| Compound | Symmetry | Functional | Result |
|---|---|---|---|
| Pa$_2$SeBr$_8$ | C2/m, no. 12 | r²SCAN+rVV10 | mean energy of the filled bromine 4p states measured from the valence band edge -2.26 eV |
| K$_2$Zn$_3$SiAs$_4$ | C222, no. 21 | DFT-r2SCAN | mean energy of the filled arsenic 4s states measured from the valence band edge -10.31 eV; 4p orbital population per As atom (occupied states) 4.3; mean energy of the filled arsenic 4p states measured from the valence band edge -2.48 eV |
| Ba$_4$GeAs$_4$ | P4$_2$/nmc, no. 137 | r²SCAN+rVV10 | mean energy of the filled arsenic 4s states measured from the valence band edge -9.57 eV; 4p orbital population per As atom (occupied states) 4.5; mean energy of the filled arsenic 4p states measured from the valence band edge -1.42 eV |
| La$_2$AuGaSe$_5$ | Cmc2$_1$, no. 36 | r²SCAN+rVV10 | mean energy of the filled gallium 4s states measured from the valence band edge -7.05 eV; 4p orbital population per Ga atom (occupied states) 1.7; 4p orbital population per Se atom (occupied states) 4.6; mean energy of the filled selenium 4p states measured from the valence band edge -2.56 eV |